First-principles data

- Cu2NiZn (space group P4/mmm, tetragonal): phonons alone in PBEsol, at 300 K electron MFP at room temperature 30.0 nm
- CsIr2P2 (space group I4/mmm, tetragonal): phonons alone in r2SCAN, at 300 K electron MFP at room temperature 13.8 nm
- D022-TiGa3 (space group I4/mmm): phonons alone in PBEsol, at 300 K electron MFP at room temperature 12.9 nm
- La5ThAl2 (space group Amm2): phonons alone in PBEsol, at 300 K electron MFP at room temperature 0.8 nm
- Zr3C2N (space group I4/mmm): phonons alone in PBEsol, at 300 K electron MFP at room temperature 10.1 nm
- CTeZr2 (space group P6_3/mmc, hexagonal): phonons alone in PBEsol, at 300 K electron MFP at room temperature 19.1 nm
- ZrTiN2 (space group P4/mmm): phonons alone in PBEsol, at 300 K electron MFP at room temperature 3.5 nm
- NSc2 (space group R-3m, rhombohedral): phonons alone in r2SCAN, at 300 K electron MFP at room temperature 4.4 nm
- Na2LiTl2 (space group I4/mmm): phonons alone in PBEsol, at 300 K electron MFP at room temperature 7.5 nm
- H4HfMg (space group P4/mmm, tetragonal): phonons alone in PBEsol, at 300 K electron MFP at room temperature 10.1 nm
- AlPtZn (space group F-43m, cubic): phonons alone in PBEsol, at 300 K electron MFP at room temperature 12.5 nm
- H3RhY (space group Pm-3m, cubic): phonons alone in PBEsol, at 300 K electron MFP at room temperature 6.1 nm
- BiNi3S2Sn (space group R-3m, rhombohedral): phonons alone in PBEsol, at 300 K electron MFP at room temperature 11.1 nm
- Al2LuSi2 (space group P-3m1, trigonal): phonons alone in PBEsol, at 300 K electron MFP at room temperature 14.4 nm
- HgInMg4 (space group P4/mmm, tetragonal): phonons alone in PBEsol, at 300 K electron MFP at room temperature 13.4 nm